- Zr$_3$Co$_3$In (space group No. 63): r2SCAN with the coupling to phonons γ (r2SCAN) 14.05 mJ/(mol K²)
- Y$_2$Mg$_2$Ru (space group No. 139): r2SCAN with the coupling to phonons γ (r2SCAN) 6.61 mJ/(mol K²)
- A15 Nb$_3$Os: r2SCAN with the coupling to phonons γ (r2SCAN) 10.34 mJ/(mol K²)
- Pt$_2$PdSi (space group No. 63): r2SCAN with the coupling to phonons γ (r2SCAN) 5.56 mJ/(mol K²)
- ZrTaN (space group No. 129): r2SCAN with the coupling to phonons γ (r2SCAN) 4.63 mJ/(mol K²)
- Mg4In (space group I4/m): r2SCAN with the coupling to phonons γ (r2SCAN) 6.13 mJ/(mol K²)